Computed values

We ran r²SCAN on tetragonal vanadium palladium telluride VPd₆Te (P4/mmm, #123) and found that its unit-cell volume (Z = 1) is 125.4 Å³.
When monoclinic bismuth tin telluride Bi₄SnTe₄ (C2/m, #12) is calculated with r²SCAN, the cell volume (Z = 2) is 642.7 Å³.
We ran BEEF-vdW on hexagonal Ti₂PtCuIn₂ intermetallic (P6̄m2, #187) and found that its unit cell volume is 105.8 Å³, its number of formula units Z is 1 and its volume per atom is 17.63 Å³.
When rhombohedral Ga₅N₂PAs₂ (R3m, #160) is calculated with r²SCAN, the cell volume V (hexagonal axes) is 523.2 Å³, the number of atoms in the cell is 30 and the volume per atom is 17.44 Å³.